First-principles data

* NbRu2Ti (Fm-3m, cubic): SevenNet-0 (machine-learned potential) cell volume 247.0 Å³, number of formula units Z 4
* Co2C (Pnnm, orthorhombic): r2SCAN+rVV10 unit-cell volume (Z = 2) 52.87 Å³, volume per atom 8.811 Å³
* Na2Ti3O7 (P21/m): MACE-MPA-0 (a learned potential that was trained on PBE), at its own relaxed structure and not DFT's unit cell volume (Z = 2) 299.3 Å³, volume per atom 12.47 Å³
* Ba6Mg11F34 (P-1, triclinic): r²SCAN volume of the unit cell 671.2 Å³, number of formula units Z 1
* Rb2Sn2H5Br (P4/mmm, tetragonal): PET-OMAD-S (machine-learned potential) cell volume V 207.2 Å³, number of atoms in the cell 10, volume per atom 20.72 Å³
* BaPt2O4 (P-1): r²SCAN conventional cell volume 202.0 Å³, number of atoms in the cell 14
* LiTaP3O10H (C2): PBEsol conventional cell volume (Z = 2) 446.4 Å³, volume per atom 13.95 Å³
* YMnSn2 (C2/m, monoclinic): r²SCAN volume of the conventional unit cell (Z = 4) 397.3 Å³, volume per atom 24.83 Å³